DFT results

| Formula | Space group | Case | Theory | Result |
|---|---|---|---|---|
| HgZnGeTe$_{4}$ | #82 | temperature: 600, bands: hse06, carriers: electrons, doping: 19 | strained cells' stresses (r²SCAN+rVV10) | longitudinal modulus used as AMSET input 52 GPa |
| Zn3Al2Ge3P8 | I-43m | - | r²SCAN+rVV10 | calculated density 3.71 g cm⁻³; E$_{hull}$ (compound itself excluded from the hull) 67 meV per atom; cohesive energy of the solid 3.64 eV per atom |
| ZnIn$_{2}$TeS$_{3}$ | #10 | - | r²SCAN+rVV10 | high-frequency edge of the phonon DOS 362 cm⁻¹; frequency of the highest longitudinal optical (LO) mode at the Γ point 361 cm⁻¹; average phonon wavenumber 173 cm⁻¹; Debye temp. (from avg. phonon frequency) 332 K; maximum phonon gap width Δω$_{max}$ 24 cm⁻¹; E$_{ZPE}$ 32.2 meV per atom |
| Y$_{2}$Ru$_{3}$Sn$_{5}$ intermetallic | #72 | - | DFT (r2SCAN) | opaque-surface solar absorptance α$_{sol}$ 52 %; visible transmittance T$_{vis}$ at a film thickness of 10 nm 25 %; width of the hyperbolic region 0.00 eV; mean ε2 over 800–2500 nm (interband only, no Drude term) 24 |
| SiS$_{2}$(010) [Ibam]/PbS(100) [Fm-3m] | - | - | r²SCAN+rVV10 | ideal work of separation 0.225 J m⁻²; minimum atom–atom distance between film and substrate 3.43 Å; dipole potential step across the interface -0.0685 eV |
| copper zinc platinum oxide CuZnPtO$_{4}$ | #74 | - | r²SCAN+U | Weiss constant θ 3.7 K |
| Pd$_{2}$PtAg intermetallic | #65 | - | DFT (r2SCAN) | main component V$_{zz}$ of the EFG tensor at Pd -3.01 ×10²¹ V/m²; magnitude of the Pd quadrupole coupling constant 48.0 MHz; highest-frequency Pd NQR line 14.4 MHz; main component V$_{zz}$ of the EFG tensor at Ag 2.78 ×10²¹ V/m² |
| lanthanum rhodium boride LaRh$_{4}$B | #191 | - | DFT (r2SCAN) | enthalpy of formation -0.6 eV per atom |
| Li$_{2}$CeAmMo$_{4}$O$_{16}$ | #81 | - | hybrid DFT (HSE06) | largest unsigned sphere-projected magnetic moment among americium sites 5.50 μ_B; largest unsigned sphere-projected magnetic moment among cerium sites 0.95 μ_B |
| SiS | #36 | at 300 K | r²SCAN+rVV10 | phononic part of the thermal conductivity for heat flow along the crystallographic a axis 20 W/m-K; LTC along the b-axis 1.1 W/m-K; κ$_{lat}$ (c axis) 17 W/m-K |
| Cu$_{2}$ZnSiTe$_{4}$(001) [I-42m]/Li$_{3}$TaO$_{4}$(001) [C2/c] junction | - | - | r²SCAN+rVV10 with HSE06 band edges | valence band offset ΔE$_{v}$ (positive if lower in the substrate) 3.23 eV; conduction band offset ΔE$_{c}$ (positive if lower in the substrate) -2.04 eV |
| CuAl intermetallic | #12 | - | DFT (r2SCAN) | interband contribution to ε$_{2}$ at 3 eV 17; interband contribution to ε$_{2}$ at 5 eV 6.4 |
| Hf$_{2}$Ir intermetallic | #123 | - | LDA+SOC | DOS within ~0.2 eV of E$_{F}$ 0.856 states/eV per atom |
| γ-MnP$_{4}$ | - | O$_\text{P}$ defect, site 4a at 0.2 0.25 0.44 | r²SCAN with HSE06 band edges | (0/-) CTL above the VBM 1.31 eV; (0/-) CTL below the CBM 0.41 eV |
| Fe$_{4}$Co$_{3}$ intermetallic | #139 | - | DFT (r2SCAN) | reflectance (λ = 450 nm) 50 %; reflectance (λ = 550 nm) 50 %; reflectance (λ = 633 nm) 54 %; reflectance (λ = 650 nm) 55 % |
| Sn$_{3}$GeO$_{8}$ | #71 | -2.4% biaxial strain in the (001) plane | AM05 | calculated VBM–CBM gap 1.6 eV |